{"formula": "boron nitride (BN)", "sg": "P-6m2, No. 187", "xc": "LDA", "cell volume V [Å³]": 34.87, "number of formula units Z": 2}
{"formula": "La3BeCN2", "sg": "P4/mmm", "xc": "r2SCAN", "cell volume V (Z = 1) [Å³]": 125.4}
{"formula": "InGa2Ca2", "sg": "Immm, No. 71", "xc": "HSE06", "cell volume V [Å³]": 254.3, "number of formula units Z": 2, "volume per atom [Å³]": 25.43}
{"formula": "Bi4SeS", "sg": "P-3m1", "xc": "r²SCAN+rVV10", "cell volume V [Å³]": 360.3, "number of formula units Z": 2}
{"formula": "CdSbTe3", "sg": "C2/m, No. 12", "xc": "PBE+D3(BJ)", "cell volume V [Å³]": 654.5, "number of formula units Z": 4}
{"formula": "Cs2CuSbSe4", "sg": "Fddd", "xc": "r2SCAN", "cell volume V [Å³]": 2297, "number of atoms in the cell": 64, "volume per atom [Å³]": 35.89}
{"formula": "BZO (BaZrO3)", "sg": "I4/mcm, No. 140", "xc": "r²SCAN+D3(BJ)-ATM", "cell volume V [Å³]": 295.5, "number of formula units Z": 4, "volume per atom [Å³]": 14.78}
{"formula": "cubic germanium monotelluride", "xc": "r2SCAN", "cell volume V (Z = 4) [Å³]": 212.6}
{"formula": "Ba2CuO2(BO3)", "sg": "C2/m", "xc": "r2SCAN", "cell volume V (72 atoms) [Å³]": 1158, "volume per atom [Å³]": 16.09}
{"formula": "SnAgLu2", "sg": "Fm-3m, No. 225", "xc": "PBEsol", "cell volume V [Å³]": 363.3, "number of atoms in the cell": 16}
{"formula": "SnAgIn3", "sg": "Cm, No. 8", "xc": "PBEsol", "cell volume V [Å³]": 237.7, "number of formula units Z": 2}
{"formula": "Sc4ZrAu", "sg": "P4/mmm", "xc": "PBEsol", "cell volume V [Å³]": 131.9, "number of atoms in the cell": 6, "volume per atom [Å³]": 21.99}
{"formula": "ordered CoGe0.5Si0.5", "sg": "P21, No. 4", "xc": "PET-OMat-S (machine-learned potential)", "cell volume V (8 atoms) [Å³]": 93.35, "volume per atom [Å³]": 11.67}
{"formula": "D03 triiron silicide", "xc": "LDA", "cell volume V (16 atoms) [Å³]": 162.9, "volume per atom [Å³]": 10.18}
{"formula": "Y5Ge2O12", "sg": "C2/m, No. 12", "xc": "HSE06", "cell volume V [Å³]": 479.5, "number of atoms in the cell": 38}
{"formula": "rocksalt rubidium hydride", "sg": "Fm-3m, No. 225", "xc": "PET-OMAD-S (machine-learned potential)", "cell volume V (8 atoms) [Å³]": 208.9}
{"formula": "Pt2Zr", "sg": "Pnma, No. 62", "xc": "r2SCAN", "cell volume V (12 atoms) [Å³]": 205.7}
{"formula": "Cr2MoGe6", "sg": "C222, No. 21", "xc": "MACE-MPA-0 (machine-learned potential)", "cell volume V (Z = 2) [Å³]": 271.4}
{"formula": "Ruddlesden–Popper Cd2K3F7", "sg": "I4/mmm, No. 139", "xc": "WC", "cell volume V [Å³]": 423.9, "number of formula units Z": 2}
{"formula": "VTiNb2O8", "sg": "Cmmm, No. 65", "xc": "HISS", "cell volume V [Å³]": 260.9, "number of formula units Z": 2, "volume per atom [Å³]": 10.87}
{"formula": "BaSb2As2O11", "sg": "R-3m, No. 166", "xc": "r²SCAN+D3(BJ)", "cell volume V (hexagonal axes) [Å³]": 733.4, "number of atoms in the cell": 48}
{"formula": "MnCoBa2O5", "sg": "P4/mmm, No. 123", "xc": "WC", "cell volume V [Å³]": 119.3, "number of formula units Z": 1}
{"formula": "SrO3", "sg": "Aea2", "xc": "r2SCAN", "cell volume V [Å³]": 228.0, "number of formula units Z": 4, "volume per atom [Å³]": 14.25}
{"formula": "Ca3Sr3SeTeS4", "sg": "C2, No. 5", "xc": "PBEsol", "cell volume V [Å³]": 1274, "number of atoms in the cell": 48, "volume per atom [Å³]": 26.53}
{"formula": "Ta4BP", "sg": "I422, No. 97", "xc": "PET-MAD-S 1.6 (machine-learned potential)", "cell volume V (Z = 2) [Å³]": 172.9, "volume per atom [Å³]": 14.41}
{"formula": "titanium monohydride (TiH)", "sg": "C2/m, No. 12", "xc": "r2SCAN", "cell volume V [Å³]": 79.44, "number of atoms in the cell": 8, "volume per atom [Å³]": 9.930}
{"formula": "tellurium (Te)", "sg": "R-3, No. 148", "xc": "PET-OMAD-S (machine-learned potential)", "cell volume V (hexagonal axes) [Å³]": 592.5, "number of atoms in the cell": 18}
{"formula": "PtAgTlF6", "sg": "P312, No. 149", "xc": "PBEsol", "cell volume V [Å³]": 165.0, "number of formula units Z": 1, "volume per atom [Å³]": 18.33}
{"formula": "rocksalt calcium selenide", "xc": "SCAN", "cell volume V (Z = 4) [Å³]": 208.0}
{"formula": "CaAl2Si2O7(OH)2·H2O", "sg": "Cmcm", "xc": "BEEF-vdW", "cell volume V [Å³]": 702.2, "number of formula units Z": 4}
{"formula": "seligmannite CuPbAsS3", "xc": "PBE+D3", "cell volume V [Å³]": 526.8, "number of atoms in the cell": 24}
{"formula": "Zn4ZrY", "sg": "F-43m, No. 216", "xc": "AM05", "cell volume V [Å³]": 411.8, "number of atoms in the cell": 24}